Simulation summary

Crystal  Space group  Functional  Result
Tb2Co3Si  P63/mmc  DFT-PBE  unit-cell volume (12 atoms) 184.4 Å³
Zn2TeS  P4/mmm  DFT-PBE  unit cell volume 81.85 Å³; number of atoms in the cell 4; volume per atom 20.46 Å³
Mg2CdHgZnS5  Cm  DFT-PBEsol  unit-cell volume 454.7 Å³; number of formula units Z 2
BaCuInSeS2  Cmcm  r²SCAN+rVV10  volume of the unit cell (24 atoms) 552.5 Å³; volume per atom 23.02 Å³
CsAgI2  Cmcm  r²SCAN+rVV10  cell volume V 637.0 Å³; number of atoms in the cell 16; volume per atom 39.81 Å³
K4Si23  Pm-3n  revTPSS  cell volume (Z = 2) 1081 Å³
CaAl2Te4  I422  DFT-r2SCAN  unit cell volume 449.6 Å³; number of atoms in the cell 14
Zr6RuPb2  P-62m  DFT-r2SCAN  unit-cell volume (Z = 1) 202.0 Å³
Ga2AlBAs4  R3m  DFT-PBEsol  volume of the conventional unit cell (hexagonal axes, 24 atoms) 491.1 Å³; volume per atom 20.46 Å³
Re5RuN2  P2/m  DFT-r2SCAN  unit cell volume 193.8 Å³; number of formula units Z 2
Pb3MgTe2I4  P-3m1  vdW-DF3-opt2  unit cell volume 368.7 Å³; number of formula units Z 1; volume per atom 36.87 Å³
VZr2S3Se3  P3m1  rVV10  volume of the conventional unit cell (Z = 1) 206.4 Å³
Ba2TiO4  P21/c  vdW-DF-cx  cell volume V 486.4 Å³; number of atoms in the cell 28
SnSi7  Cm  DFT-PBEsol  volume of the unit cell 345.1 Å³; number of formula units Z 2
Rb6OCl4  R-3c  DFT-r2SCAN  unit cell volume (hexagonal axes, Z = 6) 2193 Å³
BaIn2SnS6  P1  r²SCAN+rVV10  cell volume 264.0 Å³; number of formula units Z 1; volume per atom 26.40 Å³
Sr2TiRuO6  I4/m  DFT-PBE  volume of the conventional unit cell (20 atoms) 244.7 Å³
ordered Na0.5K0.5H  P4/mmm  MACE-MPA-0 (machine-learned potential)  conventional cell volume 74.81 Å³; number of atoms in the cell 4
Zr2NiZnAl2  C2/m  PET-OMat-S (machine-learned potential)  unit-cell volume (12 atoms) 203.7 Å³
Mo2W2Se3S5  Cm  r²SCAN+D3(BJ)  cell volume V 454.1 Å³; number of formula units Z 2
Ga2In2PAs3  Pmm2  DFT-PBEsol  volume of the unit cell (8 atoms) 197.2 Å³
Ba3Ir4Pb4  I-43m  DFT-r2SCAN  unit cell volume (Z = 2) 592.0 Å³
C20H13Br2N  P-1  HSE06+D3  unit cell volume (72 atoms) 863.3 Å³; volume per atom 11.99 Å³
Na2Ba4C12H7  P-6m2  r²SCAN+rVV10  unit cell volume 345.0 Å³; number of formula units Z 1